Computed values

[r2SCAN meta-GGA] BaRh2B2N (I4/mmm): magnitude of the N quadrupole coupling constant = 0.626 MHz, highest pure quadrupole resonance frequency of nitrogen = 0.470 MHz
[r2SCAN with HSE06 band edges] low cordierite Mg2Al4Si5O18, fluorine-for-oxygen substitution, site 8l at 0.25 0.54 0: transition level ε(+/-) measured from the VBM = 5.11 eV, transition level ε(+/-) measured down from the CBM = 1.61 eV
[r2SCAN meta-GGA] CuIn5S8 (P-42m): G-modulus = 19 GPa, E-modulus = 48 GPa
[SevenNet-l3i5 (machine-learned potential)] Sc3Y2Ga2N7 (R3m), -2.4% biaxial strain in the (0001) plane: strain energy = 16.55 meV atom⁻¹, mean in-plane stress (negative in compression) = -9.427 GPa
[r2SCAN meta-GGA] BaYMg2Au4 (R-3m): G-modulus = 23.4 GPa, E-modulus = 62.1 GPa, Poisson's ratio (μ) = 0.33, mass density = 9.21 g/cm^3, inverse volume compressibility = 58.3 GPa, universal elastic anisotropy (AU) = 0.20
[r2SCAN+rVV10] Ti0.78Hf0.22O2 glass (remark: a learned potential made the glass): ρ = 5.29 g/cm^3
[r2SCAN meta-GGA] SrCaIn4O8 (R3m), at 600 K: frequency ω at which the normalized cumulative κL of 100 nm grains reaches 50% = 55 cm⁻¹, frequency ω at which the normalized cumulative κL of 100 nm grains reaches 90% = 168 cm⁻¹
[r2SCAN meta-GGA] YMgAu2Zn2 (P-3m1): DOS at the Fermi level (SOC included) = 0.42 per eV per atom
[r2SCAN meta-GGA] CuAsO4 (I-4): heat of formation = -0.9 eV per atom
[r2SCAN+rVV10] Sr4Te3Se (P2/c): electron DOS effective mass = 0.89 m0, effective density of states at the conduction band edge at 300 K = 2.1e+19 cm⁻³, energy offset of the second conduction band from the first = 0.00 eV, mh = 0.72 m0, hole DOS mass mdh = 0.86 m0, NV (300 K) = 2e+19 cm⁻³
[r2SCAN+U] V2O3F2 (P-1): depth of the other spin channel's band edge below the valence band maximum = 1.55 eV, opposite-spin conduction band edge above the CBM = 0.87 eV
[r2SCAN+rVV10] cubic LaAlO3(110) (distorted by relaxation)/body-centered cubic Mo(110) (remark: this method missed its lab check): ion-clamped dielectric constant of the film perpendicular to its plane = 4.45
[HSEsol] Pb2HfSe4 (I4/mmm): calculated band gap = 0.8 eV
[r2SCAN meta-GGA] Ca6CuGa5 (Cmmm): Ca 3d PDOS at EF (states/eV/Ca atom) = 0.40, Cu 3d PDOS at EF (states/eV/Cu atom) = 0.089, Ga 4s PDOS at EF (states/eV/Ga atom) = 0.046, Ga 4p PDOS at EF (states/eV/Ga atom) = 0.67
[r2SCAN+rVV10] CsRb2SbBr6 (P2_1/c): dNN(Sb–Br) = 2.81 Å, dNN(Rb–Br) = 3.36 Å, dNN(Cs–Br) = 3.47 Å
[r2SCAN+rVV10] HgI2Cl (P1): mean atoms-in-molecules (AIM) charge on Hg = 0.63 e, mean atoms-in-molecules (AIM) charge on I = -0.08 e, mean atoms-in-molecules (AIM) charge on Cl = -0.48 e